Computed values

## InAlPSb [P-4m2]
DFT (PBEsol) results
mass density: 4.527 g cm⁻³
average nearest-neighbour interatomic distance: 2.540 Å
lattice constant a: 4.235 Å
length of lattice vector c: 12.05 Å
mean bond length between the Al site and its 4 nearest neighbours: 2.541 Å

## amorphous Hf76Ti14Zr10 oxide
r2SCAN+rVV10 results
remark: a learned potential made the glass
ρ: 8.333 g cm⁻³
Young's modulus E: 150.473 GPa
average coordination number of the cations: 6.332
mean bond length: 2.091 Å
formation energy: -3.664 eV/atom

## orthorhombic GeS [Pnma]
r2SCAN+D3 results
mass density: 4.03 g cm⁻³
signed distance to the hull of all other phases (positive above): 14 meV atom⁻¹
experiment: density 4.24 g/cm³ (orthorhombic)

## CsErO2 [P63/mmc]
r2SCAN+rVV10 results
mass density: 7.77 g cm⁻³
signed distance to the hull of all other phases (positive above): -40 meV atom⁻¹

## InGaNSb [R3m]
DFT (PBEsol) results
mass density: 6.691 g cm⁻³
average nearest-neighbour interatomic distance: 2.255 Å
lattice constant a: 3.303 Å
length of lattice vector c: 50.48 Å
mean bond length between the N site and its 4 nearest neighbours: 2.081 Å

## Zr12AgAl3 [P4/mmm]
r2SCAN meta-GGA results
mass density: 6.33 g cm⁻³
signed distance to the hull of all other phases (positive above): 26 meV atom⁻¹
atomization energy per atom: 5.34 eV/atom
DOS at the Fermi level: 0.91 per eV per atom

## Rh3Ru4Ti [Pmm2]
DFT (PBEsol) results
mass density: 11.59 g cm⁻³
average nearest-neighbour interatomic distance: 2.645 Å
lattice constant a: 2.725 Å
lattice constant b: 4.277 Å
length of lattice vector c: 9.350 Å
mean bond length at the Ru site for 12-fold coordination: 2.681 Å

## BeAu2O3(OH)F [P21/m]
r2SCAN+rVV10 results
mass density: 7.41 g cm⁻³
signed distance to the hull of all other phases (positive above): 51 meV atom⁻¹
atomization energy per atom: 4.06 eV/atom

## Nd2SnI2 [R-3m]
r2SCAN meta-GGA results
mass density: 5.56 g cm⁻³
signed distance to the hull of all other phases (positive above): -28 meV atom⁻¹

## amorphous HfO2–SiO2–ZrO2 (67 mol% HfO2, 26 mol% SiO2, 7 mol% ZrO2)
r2SCAN+rVV10 results
remark: a learned potential made the glass
ρ: 7.196 g cm⁻³
Young's modulus E: 115.523 GPa
average coordination number of the cations: 5.725
mean bond length: 2.019 Å
formation energy: -3.491 eV/atom

## TaTiW2 [Pmmm], 3/3 superlattice
r2SCAN meta-GGA results
mass density: 15.09 g cm⁻³
average nearest-neighbour interatomic distance: 2.750 Å
lattice constant a: 3.213 Å
lattice constant b: 4.523 Å
length of lattice vector c: 13.55 Å
mean bond length at the Ti site for 8-fold coordination: 2.760 Å

## LaAu2Zn2B [P4/mmm]
r2SCAN meta-GGA results
mass density: 10.28 g cm⁻³
average nearest-neighbour interatomic distance: 2.392 Å
lattice constant a: 4.406 Å
length of lattice vector c: 5.613 Å
mean bond length between the Au site and its 2 nearest neighbours: 2.203 Å